DFT results

Within r²SCAN+rVV10, Cs2HgGeCl6 (Fm-3m) is found to have a formation energy of -1.54 eV/atom.
Holes in RbSbBrF3 (P-1) was studied in HSE06+SOC (remark: The holes are so heavy that they may hop rather than move in bands, which the calculation assumes), where its S (900 K, doping 1e+18 cm⁻³) equals 788 uV/K, its S (900 K, doping 1e+19 cm⁻³) equals 589 uV/K, its S (900 K, doping 1e+20 cm⁻³) equals 390 uV/K and its S (900 K, doping 1e+21 cm⁻³) equals 188 uV/K.